First-principles data

When La3NiN (Pnma) is calculated with r2SCAN meta-GGA, the calculated band gap Eg is 0.00 eV.
We ran HSE06 hybrid DFT on InPaF8 (P-4, #81) and found that its calculated smallest valence-to-conduction band separation at the same k-point is 6.40 eV.
We ran r2SCAN meta-GGA on orthorhombic perovskite LaTmO3 (remark: 4f moments left out) and found that its magnetic moment is 0.00 Bohr magnetons per atom.
We ran DFT (PBE) on Sr4Al2TaNbO12 (I4/mmm, #139) and found that its lowest optical-branch frequency at the BZ center (negative for an imaginary mode) is -149.4 cm⁻¹.
When rock-salt YSe (Fm-3m, #225) is calculated with PET-OMAD-S (machine-learned potential), the Voigt–Reuss–Hill shear modulus is 24.12 GPa, the E_VRH is 65.51 GPa, the single-crystal elastic constant C11 is 201.4 GPa, the single-crystal elastic constant C12 is 14.77 GPa, the single-crystal elastic constant C44 is 4.93 GPa and the Poisson's ratio (Voigt–Reuss–Hill average) is 0.358.
We ran PET-OMAD-S (machine-learned potential) on ordered BeTe0.5S0.5 (P-4m2, #115) and found that its bulk modulus B0 is 72 GPa.
When ordered MnSe0.5Te0.5 (R3m, #160) is calculated with DFT (PBEsol) (remark: not the ground state), the mean density of states in a window of roughly ±0.2 eV centred on EF is 0.573 states/eV per atom, the avg. Fermi velocity vF is 2.102 10⁵ m/s, the spin polarisation near the Fermi level is -44.68 % and the maximum atom-resolved spin moment is 4.187 μ_B.
We ran r²SCAN+rVV10 on KCrThS4 (I4mm, #107) and found that its formation energy is -1.59 eV per atom.
When RbCuTeO3 (P21/m) is calculated with r2SCAN meta-GGA, the calculated band gap Eg is 2.51 eV.
We ran r2SCAN meta-GGA on In3O3(BO3) (R3, #146) and found that its CBM effective mass is 0.28 m_0.
When In3P2As (P-3m1) is calculated with r2SCAN meta-GGA, the lattice constant a is 3.921 Å and the lattice constant c is 9.686 Å.
When Sr2NiO2Cl2 (I4/mmm, #139) is calculated with r2SCAN meta-GGA, the density is 4.53 g/cm^3, the formation energy ΔEcp relative to the most competing phases is 12 meV per atom and the cohesive energy per atom is 4.79 eV per atom.